DFT results

| Crystal | Symmetry | Theory | Remark | Result |
|---|---|---|---|---|
| V2TlTeO8 | C2/m, No. 12 | r²SCAN | - | total spin moment 0.00 μB/formula unit |
| Dy2Pt2In intermetallic | P4/mbm, No. 127 | r²SCAN | 4f moments left out | total spin moment 0.00 μB/formula unit |
| U2CoBiSb3 | P-4m2 | r2SCAN+rVV10 | - | magnetic moment 0.00 μB/formula unit |
| L12 PtFe3 | Pm-3m, No. 221 | LAK | - | total spin moment 9.40 μB/formula unit |